Computed values

When half-Heusler MgNiSb in F-43m is calculated with r2SCAN+rVV10, the net magnetic moment is 0.00 μB/formula unit. When Heusler MnNi2Sb is calculated with PBEsol, the net magnetic moment is 3.86 μB/formula unit.